Zr2TiPdSi4 (Pm) was studied in r2SCAN, where its unit cell volume equals 129.8 Å³ and its number of atoms in the cell equals 8.
Within PBE, ScSn2BiO6 (Imm2) is found to have a unit cell volume (Z = 2) of 307.8 Å³.
Within r2SCAN+rVV10, cotunnite-type PbBr2 (Pnma, No. 62) is found to have a unit cell volume (12 atoms) of 362.4 Å³.
Within PBE, V2CoB2 (Cmmm) is found to have a unit cell volume of 95.10 Å³ and a number of formula units Z of 2.
Within r2SCAN, Cu2CdSiSe4 (I-42m) is found to have a unit cell volume (16 atoms) of 357.6 Å³.
Within r2SCAN, MgSc5S6 (P-3m1) is found to have a unit cell volume of 212.4 Å³ and a number of formula units Z of 1.
NiAs-type MnSe was studied in r2SCAN, where its unit cell volume (4 atoms) equals 78.96 Å³.
Within HSE06, SrCuBiS3 (Cmcm, No. 63) is found to have a unit cell volume (Z = 4) of 545.3 Å³.